DFT results

At the r2SCAN level, NbV2B4 (space group Immm) shows a principal EFG component Vzz at the Nb site of 3.45 ×10²¹ V/m², a (Vxx − Vyy)/Vzz at the Nb site of 0.20, a magnitude of e²qQ/h at the Nb site of 26.7 MHz, a max. NQR freq. (Nb) of 4.44 MHz, a principal EFG component Vzz at the V site of -1.97 ×10²¹ V/m² and a (Vxx − Vyy)/Vzz at the V site of 0.32.

According to r²SCAN+U, Ca2MnGaO5 (space group Pnma) has a principal EFG component Vzz at the Ca site of 2.54 ×10²¹ V/m², a (Vxx − Vyy)/Vzz at the Ca site of 0.55, a magnitude of e²qQ/h at the Ca site of 2.51 MHz, a max. NQR freq. (Ca) of 0.520 MHz, a principal EFG component Vzz at the Mn site of 1.39 ×10²¹ V/m² and a (Vxx − Vyy)/Vzz at the Mn site of 0.42.

According to r2SCAN, YZrCu4Si4 (space group P4/mmm) has a principal EFG component Vzz at the Y site of 2.79 ×10²¹ V/m², a (Vxx − Vyy)/Vzz at the Y site of 0.00, a principal EFG component Vzz at the Zr site of 0.19 ×10²¹ V/m², a (Vxx − Vyy)/Vzz at the Zr site of 0.00, a magnitude of e²qQ/h at the Zr site of 0.824 MHz and a max. NQR freq. (Zr) of 0.247 MHz.

At the r2SCAN level, Zr2Pd3Ag (space group P4mm) shows a principal EFG component Vzz at the Ag site of -4.22 ×10²¹ V/m² and a (Vxx − Vyy)/Vzz at the Ag site of 0.00.

According to r2SCAN, HfPd7 (space group I4/mmm) has a principal EFG component Vzz at the Hf site of -2.06 ×10²¹ V/m², a (Vxx − Vyy)/Vzz at the Hf site of 0.00, a magnitude of e²qQ/h at the Hf site of 168 MHz and a max. NQR freq. (Hf) of 36.0 MHz.

At the r2SCAN level, Ca4RhO6 (space group R-3c) shows a principal EFG component Vzz at the Rh site of -14.9 ×10²¹ V/m², a (Vxx − Vyy)/Vzz at the Rh site of 0.45, a principal EFG component Vzz at the O site of 8.76 ×10²¹ V/m², a (Vxx − Vyy)/Vzz at the O site of 0.15, a magnitude of e²qQ/h at the O site of 5.42 MHz and a max. NQR freq. (O) of 1.62 MHz.

According to r2SCAN, V5WAl2 (space group P-4m2) has a principal EFG component Vzz at the W site of 15.0 ×10²¹ V/m², a (Vxx − Vyy)/Vzz at the W site of 0.00, a principal EFG component Vzz at the Al site of -0.66 ×10²¹ V/m², a (Vxx − Vyy)/Vzz at the Al site of 0.65, a magnitude of e²qQ/h at the Al site of 2.34 MHz and a max. NQR freq. (Al) of 0.657 MHz.

At the r2SCAN level, CaMgCu2 (space group Pnma) shows a principal EFG component Vzz at the Ca site of 1.63 ×10²¹ V/m², a (Vxx − Vyy)/Vzz at the Ca site of 0.72, a magnitude of e²qQ/h at the Ca site of 1.61 MHz, a max. NQR freq. (Ca) of 0.325 MHz, a principal EFG component Vzz at the Mg site of -0.82 ×10²¹ V/m² and a (Vxx − Vyy)/Vzz at the Mg site of 0.43.

According to r2SCAN, BaCu5Si2 (space group Immm) has a principal EFG component Vzz at the Ba site of -11.1 ×10²¹ V/m², a (Vxx − Vyy)/Vzz at the Ba site of 0.16, a magnitude of e²qQ/h at the Ba site of 63.4 MHz, a max. NQR freq. (Ba) of 31.8 MHz, a principal EFG component Vzz at the Si site of -1.10 ×10²¹ V/m² and a (Vxx − Vyy)/Vzz at the Si site of 0.17.

At the r2SCAN level, AcC2 (space group I4/mmm) shows a principal EFG component Vzz at the Ac site of -31.8 ×10²¹ V/m², a (Vxx − Vyy)/Vzz at the Ac site of 0.00, a principal EFG component Vzz at the C site of -6.15 ×10²¹ V/m² and a (Vxx − Vyy)/Vzz at the C site of 0.00.

At the r2SCAN level, ordered IrSn0.25Si0.75 (space group Pm) shows a principal EFG component Vzz at the Sn site of -13.2 ×10²¹ V/m² and a (Vxx − Vyy)/Vzz at the Sn site of 0.34.

At the r2SCAN level, PaIrAl (space group P-62m) shows a principal EFG component Vzz at the Al site of -1.35 ×10²¹ V/m², a (Vxx − Vyy)/Vzz at the Al site of 0.38, a magnitude of e²qQ/h at the Al site of 4.79 MHz and a max. NQR freq. (Al) of 1.40 MHz.

According to r2SCAN, BaTc2F11 (space group I4/mcm) has a principal EFG component Vzz at the Ba site of 3.87 ×10²¹ V/m², a (Vxx − Vyy)/Vzz at the Ba site of 0.06, a magnitude of e²qQ/h at the Ba site of 22.1 MHz, a max. NQR freq. (Ba) of 11.0 MHz, a principal EFG component Vzz at the Tc site of -12.2 ×10²¹ V/m² and a (Vxx − Vyy)/Vzz at the Tc site of 0.76.

According to r2SCAN, LaAu4Ge2 (space group P4_2/mnm) has a principal EFG component Vzz at the La site of -8.34 ×10²¹ V/m², a (Vxx − Vyy)/Vzz at the La site of 0.61, a magnitude of e²qQ/h at the La site of 41.6 MHz, a max. NQR freq. (La) of 8.55 MHz, a principal EFG component Vzz at the Ge site of -8.47 ×10²¹ V/m² and a (Vxx − Vyy)/Vzz at the Ge site of 0.34.

According to r2SCAN, Y6Ru5Ag (space group Immm) has a principal EFG component Vzz at the Ag site of 2.82 ×10²¹ V/m² and a (Vxx − Vyy)/Vzz at the Ag site of 0.07.

According to r2SCAN, Zr4SiC2Sb (space group P-6m2) has a principal EFG component Vzz at the Si site of -8.28 ×10²¹ V/m², a (Vxx − Vyy)/Vzz at the Si site of 0.00, a principal EFG component Vzz at the C site of 0.10 ×10²¹ V/m², a (Vxx − Vyy)/Vzz at the C site of 0.00, a principal EFG component Vzz at the Sb site of -23.6 ×10²¹ V/m² and a (Vxx − Vyy)/Vzz at the Sb site of 0.00.

According to r²SCAN+rVV10, Rb2LiTaSe4 (space group Fddd) has a principal EFG component Vzz at the Se site of 2.07 ×10²¹ V/m² and a (Vxx − Vyy)/Vzz at the Se site of 0.45.

According to r²SCAN+rVV10, C7H2AgI3O2 (space group P2_1/c) has a principal EFG component Vzz at the Ag site of -10.7 ×10²¹ V/m² and a (Vxx − Vyy)/Vzz at the Ag site of 0.48.

According to r2SCAN, La8In (space group C2/m) has a principal EFG component Vzz at the In site of -2.91 ×10²¹ V/m², a (Vxx − Vyy)/Vzz at the In site of 0.33, a magnitude of e²qQ/h at the In site of 54.4 MHz and a max. NQR freq. (In) of 8.98 MHz.

According to r2SCAN, Hf4AuC2As (space group P-6m2) has a principal EFG component Vzz at the As site of -3.06 ×10²¹ V/m², a (Vxx − Vyy)/Vzz at the As site of 0.00, a magnitude of e²qQ/h at the As site of 23.0 MHz and a max. NQR freq. (As) of 11.5 MHz.

According to r2SCAN, Mg2CoB6 (space group Pbam) has a principal EFG component Vzz at the Co site of 7.77 ×10²¹ V/m², a (Vxx − Vyy)/Vzz at the Co site of 0.27, a magnitude of e²qQ/h at the Co site of 78.9 MHz and a max. NQR freq. (Co) of 16.8 MHz.

According to r2SCAN, Mg2AgZn3 (space group Fmmm) has a principal EFG component Vzz at the Ag site of 6.85 ×10²¹ V/m² and a (Vxx − Vyy)/Vzz at the Ag site of 0.14.

At the r2SCAN level, SrAgGaSn2 (space group I-4m2) shows a principal EFG component Vzz at the Sr site of 1.16 ×10²¹ V/m², a (Vxx − Vyy)/Vzz at the Sr site of 0.00, a magnitude of e²qQ/h at the Sr site of 8.56 MHz, a max. NQR freq. (Sr) of 1.43 MHz, a principal EFG component Vzz at the Ag site of -3.87 ×10²¹ V/m² and a (Vxx − Vyy)/Vzz at the Ag site of 0.00.

At the r2SCAN level, SrMg3Au3 (space group P6_3/m) shows a principal EFG component Vzz at the Sr site of 1.79 ×10²¹ V/m², a (Vxx − Vyy)/Vzz at the Sr site of 0.00, a magnitude of e²qQ/h at the Sr site of 13.2 MHz, a max. NQR freq. (Sr) of 2.20 MHz, a principal EFG component Vzz at the Mg site of 1.43 ×10²¹ V/m² and a (Vxx − Vyy)/Vzz at the Mg site of 0.18.

According to r²SCAN+rVV10, C21H13CdNO4 (space group P-1) has a principal EFG component Vzz at the N site of -6.02 ×10²¹ V/m², a (Vxx − Vyy)/Vzz at the N site of 0.04, a magnitude of e²qQ/h at the N site of 2.98 MHz, a max. NQR freq. (N) of 2.26 MHz, a principal EFG component Vzz at the Cd site of 9.87 ×10²¹ V/m² and a (Vxx − Vyy)/Vzz at the Cd site of 0.78.

According to r²SCAN+rVV10, Cs2SnP2 (space group Ibam) has a principal EFG component Vzz at the Cs site of 7.37 ×10²¹ V/m², a (Vxx − Vyy)/Vzz at the Cs site of 0.92, a magnitude of e²qQ/h at the Cs site of 0.611 MHz, a max. NQR freq. (Cs) of 0.119 MHz, a principal EFG component Vzz at the Sn site of -2.00 ×10²¹ V/m² and a (Vxx − Vyy)/Vzz at the Sn site of 0.03.

According to r²SCAN+rVV10, Ni2CuBi4 (space group Cmcm) has a principal EFG component Vzz at the Cu site of -6.44 ×10²¹ V/m², a (Vxx − Vyy)/Vzz at the Cu site of 0.12, a magnitude of e²qQ/h at the Cu site of 34.2 MHz and a max. NQR freq. (Cu) of 17.2 MHz.

According to r2SCAN, MgAg2ZnIn (space group P3m1) has a principal EFG component Vzz at the Mg site of 2.56 ×10²¹ V/m², a (Vxx − Vyy)/Vzz at the Mg site of 0.00, a magnitude of e²qQ/h at the Mg site of 12.3 MHz, a max. NQR freq. (Mg) of 3.70 MHz, a principal EFG component Vzz at the Zn site of -4.86 ×10²¹ V/m² and a (Vxx − Vyy)/Vzz at the Zn site of 0.00.

At the r2SCAN level, Sc2Pt2Zn15 (space group R-3m) shows a principal EFG component Vzz at the Sc site of -1.53 ×10²¹ V/m², a (Vxx − Vyy)/Vzz at the Sc site of 0.00, a magnitude of e²qQ/h at the Sc site of 8.11 MHz and a max. NQR freq. (Sc) of 1.74 MHz.

At the r²SCAN+U level, Mn5V(PO4)6 (space group P1) shows a principal EFG component Vzz at the V site of -10.6 ×10²¹ V/m², a (Vxx − Vyy)/Vzz at the V site of 0.24, a magnitude of e²qQ/h at the V site of 13.3 MHz and a max. NQR freq. (V) of 2.84 MHz.

At the r2SCAN level, ScCoSi3 (space group I4mm) shows a principal EFG component Vzz at the Sc site of 1.33 ×10²¹ V/m², a (Vxx − Vyy)/Vzz at the Sc site of 0.00, a magnitude of e²qQ/h at the Sc site of 7.07 MHz, a max. NQR freq. (Sc) of 1.52 MHz, a principal EFG component Vzz at the Co site of -0.78 ×10²¹ V/m² and a (Vxx − Vyy)/Vzz at the Co site of 0.00.

At the r2SCAN level, NaNiUSe3 (space group Cmcm) shows a principal EFG component Vzz at the Na site of -0.20 ×10²¹ V/m², a (Vxx − Vyy)/Vzz at the Na site of 0.41, a magnitude of e²qQ/h at the Na site of 0.503 MHz, a max. NQR freq. (Na) of 0.258 MHz, a principal EFG component Vzz at the Ni site of -4.75 ×10²¹ V/m² and a (Vxx − Vyy)/Vzz at the Ni site of 0.98.